Compound  Space group  Theory  Unit-cell volume (16 atoms) [Å³]  Volume per atom [Å³]
KAg2SbS4  I-42m, tetragonal  rev-vdW-DF2  400.8  25.05